Simulation summary

Task: estimate the DFT-HSE06 result for Mn on Ga's site in AgCd2GaS4 [Pmn21].
Answer: transition level above valence band (+1/0) 0.05 eV, transition level below conduction band (+1/0) 2.17 eV, transition level above valence band (0/-1) 0.67 eV and transition level below conduction band (0/-1) 1.55 eV

Task: estimate the r²SCAN+rVV10 with HSE06 band edges result for silicon at the gallium position (SiGa) in Ga2TeS2 [I41md] (remark: further charges may be stable).
Answer: transition level above valence band (+1/-1) 2.24 eV and transition level below conduction band (+1/-1) 0.78 eV

Task: estimate the r²SCAN with HSE06 band edges result for an indium-site vacancy (VIn) in In6WO12 [R-3].
Answer: transition level above valence band (+3/+2) 0.58 eV, transition level below conduction band (+3/+2) 3.12 eV, transition level above valence band (+2/+1) 1.55 eV, transition level below conduction band (+2/+1) 2.15 eV, transition level above valence band (+1/0) 1.65 eV and transition level below conduction band (+1/0) 2.04 eV

Q: What does DFT-HSE06 give for germanium at the boron position (GeB) in α-Li3BO3 (remark: further charges may be stable)?
A: The transition level above valence band (+1/-1) is 4.05 eV and the transition level below conduction band (+1/-1) is 3.22 eV.

Task: estimate the DFT-HSE06 result for arsenic at the selenium position (AsSe) in ullmannite-type BiIrSe.
Answer: transition level above valence band (0/-1) 0.00 eV and transition level below conduction band (0/-1) 1.18 eV

Q: What does r²SCAN with HSE06 band edges give for molybdenum at the vanadium position (Mo_V) in brannerite-type ZnV2O6 (remark: further charges may be stable)?
A: The transition level above valence band (+1/0) is 3.18 eV and the transition level below conduction band (+1/0) is 0.64 eV.

Task: estimate the DFT-HSE06 result for Cl on S's site in ZrS3 [Cmcm] (site 4c at 0 0.72 0.25).
Answer: transition level above valence band (+1/0) 1.69 eV, transition level below conduction band (+1/0) 0.13 eV, transition level above valence band (0/-1) 1.82 eV and transition level below conduction band (0/-1) 0.00 eV

Task: estimate the DD-RSH-CAM result for O vacancy in Al4B6O15 [R3] (site 9b at 0.07 0.68 0.26) (remark: further charges may be stable).
Answer: transition level above valence band (+2/0) 5.34 eV, transition level below conduction band (+2/0) 5.09 eV, transition level above valence band (0/-2) 9.21 eV and transition level below conduction band (0/-2) 1.23 eV